Q: What does PBEsol+DMFT give for a neutral Ge-on-Mn antisite (Ge_Mn) (site 1 of 3) in Fe2GeMn4Si (space group P-4m2, no. 115) (32-atom simulation cell)?
A: The largest lasting moment of a d shell in the paramagnet is 2.925 μB and the largest instantaneous moment of a d shell is 3.219 μB.

Task: estimate the PBEsol+DMFT result for GeIr2NbSiTi (space group P3m1, no. 156) (periodic 1/1 multilayer).
Answer: largest lasting moment of a d shell in the paramagnet 0.121 μB, largest instantaneous moment of a d shell 1.730 μB and mass enhancement of the quasiparticles 1.090

Q: What does PBEsol+DMFT give for VFePt2 (space group P4/mmm)?
A: The largest lasting moment of a d shell in the paramagnet is 1.374 μB, the largest instantaneous moment of a d shell is 2.219 μB and the mass enhancement of the quasiparticles is 2.287.

Task: estimate the PBEsol+DMFT result for FeIr2Ge (space group Fm-3m).
Answer: largest lasting moment of a d shell in the paramagnet 2.743 μB and largest instantaneous moment of a d shell 2.886 μB

Q: What does PBEsol+DMFT give for Ru3IrCo3 (space group R3m)?
A: The largest lasting moment of a d shell in the paramagnet is 0.672 μB, the largest instantaneous moment of a d shell is 1.617 μB and the mass enhancement of the quasiparticles is 1.705.

Task: estimate the PBEsol+DMFT result for FePtPd3Ni3 (space group Pmm2).
Answer: largest lasting moment of a d shell in the paramagnet 2.885 μB and largest instantaneous moment of a d shell 3.017 μB

Task: estimate the PBEsol+DMFT result for trirutile CuO6Ta2.
Answer: largest lasting moment of a d shell in the paramagnet 0.914 μB and largest instantaneous moment of a d shell 0.969 μB

Task: estimate the PBEsol+DMFT result for Cu6LuO8 (space group Fm-3m, no. 225).
Answer: largest lasting moment of a d shell in the paramagnet 0.554 μB, largest instantaneous moment of a d shell 0.901 μB and mass enhancement of the quasiparticles 5.065

Q: What does PBEsol+DMFT give for BaNiO3 (space group P63mc, no. 186)?
A: The largest lasting moment of a d shell in the paramagnet is 0.000 μB and the largest instantaneous moment of a d shell is 1.181 μB.

Q: What does PBEsol+DMFT give for Mn replacing Mg (Mn_Mg) in wolframite-type MgO4W (space group P2/c, no. 13) (on 1 of 4 sublattice sites)?
A: The largest lasting moment of a d shell in the paramagnet is 4.761 μB and the largest instantaneous moment of a d shell is 4.787 μB.

Q: What does PBEsol+DMFT give for Mo2S8VW (space group P-6m2, no. 187)?
A: The largest lasting moment of a d shell in the paramagnet is 0.488 μB and the largest instantaneous moment of a d shell is 1.822 μB.

Q: What does PBEsol+DMFT give for C4Nb3Zr (space group Cmmm, no. 65)?
A: The largest lasting moment of a d shell in the paramagnet is 0.056 μB, the largest instantaneous moment of a d shell is 1.653 μB and the mass enhancement of the quasiparticles is 1.049.

Task: estimate the PBEsol+DMFT result for Mo2N4TaW (space group P-3m1, no. 164) (under an applied pressure of 3 GPa).
Answer: largest lasting moment of a d shell in the paramagnet 0.055 μB, largest instantaneous moment of a d shell 1.674 μB and mass enhancement of the quasiparticles 1.048

Task: estimate the PBEsol+DMFT result for Fe2CoB2 (space group Immm) (at 10 GPa).
Answer: largest lasting moment of a d shell in the paramagnet 0.797 μB, largest instantaneous moment of a d shell 1.892 μB and mass enhancement of the quasiparticles 1.917

Task: estimate the PBEsol+DMFT result for Pd3Pt (space group Cmmm, no. 65).
Answer: largest lasting moment of a d shell in the paramagnet 0.094 μB, largest instantaneous moment of a d shell 0.732 μB and mass enhancement of the quasiparticles 1.123

Q: What does PBEsol+DMFT give for VSeS (space group R-3m)?
A: The largest lasting moment of a d shell in the paramagnet is 0.481 μB, the largest instantaneous moment of a d shell is 1.904 μB and the mass enhancement of the quasiparticles is 1.455.

Task: estimate the PBEsol+DMFT result for Pd3Zn (space group Pmmm, no. 47).
Answer: largest lasting moment of a d shell in the paramagnet 0.028 μB, largest instantaneous moment of a d shell 0.614 μB and mass enhancement of the quasiparticles 1.045

Q: What does PBEsol+DMFT give for MoNbW (space group C2/m, no. 12) (under an applied pressure of 16 GPa)?
A: The largest lasting moment of a d shell in the paramagnet is 0.016 μB, the largest instantaneous moment of a d shell is 1.732 μB and the mass enhancement of the quasiparticles is 1.054.

Task: estimate the PBEsol+DMFT result for Ga replacing Pt (Ga_Pt) (site 1 of 3) in CuNi4Pt5 (space group P4/mmm, no. 123) (20% Ga doping).
Answer: largest lasting moment of a d shell in the paramagnet 0.368 μB and largest instantaneous moment of a d shell 1.064 μB

Task: estimate the PBEsol+DMFT result for Ti2MnSeS5 (space group Cm).
Answer: largest lasting moment of a d shell in the paramagnet 2.985 μB and largest instantaneous moment of a d shell 3.244 μB

Task: estimate the PBEsol+DMFT result for Ba2Br2Fe2OSe2 (space group I4/mmm, no. 139).
Answer: largest lasting moment of a d shell in the paramagnet 3.863 μB and largest instantaneous moment of a d shell 3.883 μB

Task: estimate the PBEsol+DMFT result for C6H16CoN10O8 (space group P-1).
Answer: largest lasting moment of a d shell in the paramagnet 2.883 μB and largest instantaneous moment of a d shell 2.904 μB

Task: estimate the PBEsol+DMFT result for a neutral Mn vacancy (V_Mn) in Mn2Pt9W (space group P4/mmm, no. 123) (24-atom simulation cell).
Answer: largest lasting moment of a d shell in the paramagnet 4.185 μB and largest instantaneous moment of a d shell 4.264 μB

Task: estimate the PBEsol+DMFT result for ZnV2O6 (space group C2) (+1.5% biaxial strain in the (100) plane, other dimensions held).
Answer: largest lasting moment of a d shell in the paramagnet 0.045 μB and largest instantaneous moment of a d shell 1.468 μB

Task: estimate the PBEsol+DMFT result for a two-dimensional crystal of I4MoOTl (space group C2, no. 5) (N = 3 layers) (remark: not the ground state).
Answer: largest lasting moment of a d shell in the paramagnet 0.932 μB and largest instantaneous moment of a d shell 1.796 μB

Task: estimate the PBEsol+DMFT result for Al4CuO8Zn (space group F-43m, no. 216) (under an applied pressure of 2 GPa).
Answer: largest lasting moment of a d shell in the paramagnet 0.946 μB and largest instantaneous moment of a d shell 0.975 μB

Task: estimate the PBEsol+DMFT result for As replacing Ge (As_Ge) in GeNiZr (space group P4/nmm, no. 129) (on 1 of 8 sublattice sites).
Answer: largest lasting moment of a d shell in the paramagnet 0.115 μB and largest instantaneous moment of a d shell 1.001 μB

Q: What does PBEsol+DMFT give for Fe replacing In (Fe_In) in InNi3 (space group Pm-3m, no. 221) (on 1 of 8 sublattice sites)?
A: The largest lasting moment of a d shell in the paramagnet is 2.574 μB and the largest instantaneous moment of a d shell is 2.807 μB.

Task: estimate the PBEsol+DMFT result for MnPbSc (space group P-62m, no. 189).
Answer: largest lasting moment of a d shell in the paramagnet 3.193 μB and largest instantaneous moment of a d shell 3.414 μB

Task: estimate the PBEsol+DMFT result for Cu2Fe (space group P21/m, no. 11) (remark: not the ground state).
Answer: largest lasting moment of a d shell in the paramagnet 2.217 μB and largest instantaneous moment of a d shell 2.537 μB

Q: What does PBEsol+DMFT give for TiRhAgSn (space group F-43m)?
A: The largest lasting moment of a d shell in the paramagnet is 0.147 μB, the largest instantaneous moment of a d shell is 1.631 μB and the mass enhancement of the quasiparticles is 1.193.

Q: What does PBEsol+DMFT give for Sc2MnS4 (space group C2/m)?
A: The largest lasting moment of a d shell in the paramagnet is 4.721 μB and the largest instantaneous moment of a d shell is 4.751 μB.